Calculated properties

AuGaTe2 (space group I-42d) by DFT-PBEsol => volume of the unit cell 472.1 Å³, number of formula units Z 4, volume per atom 29.51 Å³
Hf3TiIr4 (space group Imm2) by DFT-PBEsol => cell volume V (16 atoms) 263.2 Å³
RbWN2 (space group Fd-3m) by DFT-r2SCAN => volume of the unit cell 654.4 Å³, number of atoms in the cell 32
InGa2AlSb4 (space group Aem2) by DFT (LDA) => unit cell volume 932.2 Å³, number of formula units Z 4
zinc-blende ZnS by r2SCANh => unit cell volume (8 atoms) 156.7 Å³
Ag3Al (space group Pmmn) by DFT-PBEsol => cell volume V (8 atoms) 129.4 Å³, volume per atom 16.17 Å³
Mo3SnS5Se3 (space group P3m1) by PET-OMAD-S+D3(BJ) (machine-learned potential) => conventional cell volume (Z = 1) 217.3 Å³, volume per atom 18.11 Å³
RaCaScNbO6 (space group F-43m) by PET-MAD-S 1.6 (machine-learned potential) => unit cell volume (Z = 4) 547.2 Å³
MgTi2CrO6 (space group P1) by PBE+U => unit-cell volume (10 atoms) 108.2 Å³, volume per atom 10.82 Å³
ZrNbGe2Sb2 (space group P4mm) by DFT-r2SCAN => unit cell volume 120.8 Å³, number of formula units Z 1
W6PtRh (space group P4/mmm) by DFT-r2SCAN => cell volume (Z = 1) 124.3 Å³
CaMn4O5 (space group C2/m) by r2SCAN+U => cell volume (20 atoms) 229.6 Å³
Cd3SSe2 (space group R3) by DFT-r2SCAN => unit cell volume (hexagonal axes, Z = 6) 998.2 Å³, volume per atom 27.73 Å³
ScIn2Bi2As (space group P-6m2) by r2SCAN+rVV10 => volume of the conventional unit cell (Z = 1) 210.6 Å³, volume per atom 35.10 Å³
Ti2CuAl (space group P4/mmm) by DFT-PBEsol => unit cell volume 58.89 Å³, number of atoms in the cell 4
trimanganese diphosphide (Mn3P2) (space group C2/m) by DFT-r2SCAN => unit-cell volume (Z = 4) 271.4 Å³